Calculated properties

DFT-LDA gives tetragonal CoPd$_{4}$Zn (P4/mmm) (at 6 GPa) a magnetic moment of 0.4 μB per atom.
GGA-PBEsol gives CrFe3S4 (P-43m) a density of 4.473 g/cm³, a mean distance to the nearest neighbour of 2.163 Å, a lattice constant a of 5.054 Å and a mean distance from the S site to its 4 nearest neighbours of 2.172 Å.
r²SCAN predicts that tetragonal Mg$_{5}$AlSn$_{4}$ (P4/mmm) has a width of hyperbolic range of 0.21 eV and a mean interband ε2 from 800 to 2500 nm of 27.
r2SCAN+rVV10 predicts that monoclinic Bi$_{2}$OS$_{2}$ (C2/m) has an electron effective mass of 0.32 electron masses.